amorphous Al-Mg-B-Si-O-N (cation ratio Al:Mg:B:Si = 61:17:14:8, N/(N+O) = 0.12) | r²SCAN+rVV10 (remark: a learned potential made the glass) | longitudinal speed of sound: 7.58 km/s | transverse speed of sound: 4.22 km/s